Compound & Symmetry & Theory & Largest principal hole effective mass [m₀] & Effective hole mass for density of states calculations [m₀] & Effective density of states for holes at room temperature [per cm³] \\
\hline
BaGa$_{2}$As$_{2}$ & P2$_{1}$/c & HSE06 + spin-orbit coupling & 1.0 & 1.5 & 4.8e+19 \\
ordered Bi$_{2}$Te$_{1.5}$Se$_{1.5}$ & R3m & HSE06 + spin-orbit coupling & 1.0 & 0.99 & 2.5e+19 \\